## LaYTe [No. 139]
GGA-PBEsol results
logarithmic mean energy of the phonons that couple: 10.6 meV
London penetration depth without defects: 67 nm
coherence length without defects: 53 nm
spread of the superconducting gap over the Fermi surface: 113 %
product of λ and the phonons' mean square energy: 123 meV²

## HfTaCAs [No. 164]
GGA-PBEsol results
phonon-limited resistivity at 300 K: 15.2 μΩ cm